DFT results

VO₂Cl (Pnma)
functional: r²SCAN+rVV10
unit cell volume (16 atoms): 264.8 Å³

spinel CdIn2O4 (Fd-3m)
functional: rev-vdW-DF2
cell volume (Z = 8): 809.5 Å³

AlLa₆Mg (P4/mmm)
functional: r²SCAN+D3(BJ)-ATM
unit cell volume: 253.7 Å³
number of atoms in the cell: 8

HgLi₂SiSe₄ (P-42m)
functional: r²SCAN+rVV10
unit cell volume: 190.9 Å³
number of atoms in the cell: 8

SrGaGeH (P3m1)
functional: PBEsol
unit cell volume: 74.14 Å³
number of atoms in the cell: 4

La3CuAl3Si2 (P-62m)
functional: PBEsol
unit cell volume: 192.0 Å³
number of atoms in the cell: 9

CsBa2O6I (R3)
functional: SevenNet-0 (machine-learned potential)
unit cell volume (hexagonal axes): 636.4 Å³
number of formula units Z: 3

ZrSrO₂ (R3m)
functional: r2SCAN
cell volume (hexagonal axes, Z = 3): 230.3 Å³

21R-ZnS
functional: PET-OMat-S (machine-learned potential)
volume of the conventional unit cell (hexagonal axes): 849.1 Å³
number of formula units Z: 21
volume per atom: 20.22 Å³

Bi₂Sn₂InTl (Cm)
functional: PET-OMat-S (machine-learned potential)
conventional cell volume: 1454 Å³
number of formula units Z: 8
volume per atom: 30.30 Å³

Al₂Ga₃In₂N₇ (R3m)
functional: PBEsol
unit cell volume (hexagonal axes): 513.4 Å³
number of atoms in the cell: 42
volume per atom: 12.22 Å³

In₄Rh₆NbTi (Pmmm)
functional: PBEsol
remark: doubtful: it relaxed to a cell whose proportions differ from the given one's by over 8%
conventional cell volume (12 atoms): 191.4 Å³
volume per atom: 15.95 Å³